## hexagonal ReB2
r2SCAN, harmonic, at constant volume results
harmonic heat capacity at 298 K by r2SCAN: 46.2 J/(mol K)

## Cd1 O6 V2 in #62
r2SCAN, harmonic, at constant volume results
harmonic heat capacity at 298 K by r2SCAN: 165.6 J/(mol K)